Computed values

- ordered AlP0.4As0.2Sb0.4 [Imm2], at 3 GPa: PBEsol (remark: doubtful) electron effective mass 0.26 m_e
- VLi3SSe3 [R3m]: r2SCAN electron effective mass 2.19 m_e
- sodium bismuth tin bromide (NaBiSn2Br8) [P2/m]: r²SCAN+rVV10 electron effective mass 0.57 m_e
- lithium strontium iodide (Li2SrI4) [C2/m]: r²SCAN+rVV10 electron effective mass 0.68 m_e
- barium zirconium nitride (BaZrN2) [I-42d]: LDA electron effective mass 0.41 m_e
- Nd3FeGaS7 [P63]: r2SCAN electron effective mass 5.60 m_e
- LiSbS2 [C2/c]: r2SCAN electron effective mass 0.28 m_e
- rubidium barium nickel fluoride (Rb3BaNi2F9) [P-3m1]: r²SCAN+U electron effective mass 18.00 m_e
- Be2RbPH2 [Cmcm]: r2SCAN electron effective mass 0.57 m_e
- RhSbTe [Pca21]: r2SCAN electron effective mass 1.00 m_e
- copper aluminum selenide (CuAl3Se5) [P1]: r2SCAN electron effective mass 0.21 m_e
- CdC2O4·3H2O [P-1]: r²SCAN+rVV10 electron effective mass 8.50 m_e